First-principles data

At the r2SCAN level, Mg5Rh6Sb in Immm shows a cell volume V of 359.3 Å³ and a number of atoms in the cell of 24. According to r2SCAN, SrNbNO$_{2}$ in #108 has a cell volume V (20 atoms) of 268.3 Å³. According to r2SCAN, Hf$_{2}$MoWO$_{10}$ in #6 has a cell volume V of 179.8 Å³, a number of formula units Z of 1 and a volume per atom of 12.84 Å³. At the r²SCAN+rVV10 level, Cs$_{2}$H$_{4}$AsPO$_{8}$ in #6 shows a cell volume V of 228.6 Å³, a number of formula units Z of 1 and a volume per atom of 14.29 Å³. At the HSE06 level, Sr$_{2}$ScNbO$_{6}$ in #14 shows a cell volume V (Z = 2) of 260.2 Å³ and a volume per atom of 13.01 Å³. According to r2SCAN, Hg$_{2}$ZnCd$_{7}$S$_{4}$Se$_{6}$ in #8 has a cell volume V of 1079 Å³ and a number of atoms in the cell of 40. According to SevenNet-0 (machine-learned potential), Pt2Pd2AlZn3 in Fmm2 (remark: doubtful: it relaxed to a cell whose proportions differ from the given one's by over 8%) has a cell volume V of 469.8 Å³ and a number of formula units Z of 4. At the PBEsol level, Ti$_{2}$Ga in #63 shows a cell volume V (12 atoms) of 188.5 Å³. At the r2SCAN level, Ba$_{3}$In$_{2}$Bi$_{4}$ in #12 shows a cell volume V of 704.4 Å³ and a number of atoms in the cell of 18. According to SevenNet-0 (machine-learned potential), TiTaNi$_{2}$Al$_{4}$ in #25 (remark: doubtful: it relaxed to a cell whose proportions differ from the given one's by over 8%) has a cell volume V (Z = 1) of 115.8 Å³. According to r2SCAN, double perovskite Ba$_{2}$LuNbO$_{6}$ has a cell volume V (40 atoms) of 591.1 Å³ and a volume per atom of 14.78 Å³. According to rigid-ion Morse (force field), ZrSi$_{3}$O$_{8}$ in #21 (remark: doubtful: it relaxed to a cell whose proportions differ from the given one's by over 8%) has a cell volume V (24 atoms) of 249.9 Å³ and a volume per atom of 10.41 Å³. According to PBE+D3(BJ), LaAgOS in #129 has a cell volume V of 147.5 Å³ and a number of formula units Z of 2. At the optB88-vdW level, Ca3ZnCd3 in Imm2 shows a cell volume V (14 atoms) of 368.4 Å³ and a volume per atom of 26.32 Å³. According to r²SCAN+rVV10, SrAu$_{2}$SiS$_{4}$ in #23 has a cell volume V of 368.3 Å³ and a number of formula units Z of 2. According to HSE06, Ta$_{2}$WSi$_{2}$ in #127 has a cell volume V of 151.1 Å³, a number of atoms in the cell of 10 and a volume per atom of 15.11 Å³. At the PBE+D3(BJ) level, MgGeO2I2 in Pmm2 shows a cell volume V of 124.4 Å³, a number of formula units Z of 1 and a volume per atom of 20.74 Å³. According to r2SCAN, Ni$_{3}$AlSi in #12 has a cell volume V (Z = 4) of 221.2 Å³. At the r2SCAN level, Cs2Rb2TeSe in P21/m shows a cell volume V of 614.8 Å³ and a number of formula units Z of 2. At the optB88-vdW level, CaSn2S3 in I4/mmm shows a cell volume V of 292.7 Å³, a number of atoms in the cell of 12 and a volume per atom of 24.39 Å³. According to HSE06, Ag$_{3}$TeSe$_{3}$Cl in #160 has a cell volume V (hexagonal axes, 24 atoms) of 690.9 Å³. At the PET-OMat-S (machine-learned potential) level, W$_{2}$Mo$_{3}$N$_{5}$ in #187 shows a cell volume V of 102.5 Å³, a number of formula units Z of 1 and a volume per atom of 10.25 Å³. At the SevenNet-l3i5 (machine-learned potential) level, Sr$_{3}$Zn in #123 shows a cell volume V of 173.4 Å³ and a number of formula units Z of 1. According to r2SCAN, Mg2AsF in P21/m has a cell volume V of 135.9 Å³ and a number of atoms in the cell of 8. At the r2SCAN level, Cu$_{4}$O$_{3}$ in #141 shows a cell volume V of 331.0 Å³ and a number of atoms in the cell of 28. According to PBEsol, cubic Laves phase HfV$_{2}$ has a cell volume V of 375.8 Å³, a number of atoms in the cell of 24 and a volume per atom of 15.66 Å³. At the r2SCAN level, Li3Mn2Fe3O8 in P2 shows a cell volume V (Z = 2) of 296.0 Å³. According to r2SCAN, K$_{2}$BaO$_{2}$ in #122 has a cell volume V of 488.4 Å³, a number of formula units Z of 4 and a volume per atom of 24.42 Å³. According to r²SCAN+rVV10, Sc$_{2}$PtSn in #11 has a cell volume V of 164.6 Å³, a number of formula units Z of 2 and a volume per atom of 20.58 Å³. According to r2SCAN, BaSrMg$_{10}$Ni$_{4}$ in #12 has a cell volume V (32 atoms) of 705.0 Å³. According to PET-OMAD-S (machine-learned potential), Al$_{2}$BAs$_{3}$ in #156 has a cell volume V (Z = 1) of 118.8 Å³. At the PET-OMAD-S (machine-learned potential) level, AgGaSe$_{2}$ in #31 shows a cell volume V of 197.3 Å³ and a number of atoms in the cell of 8.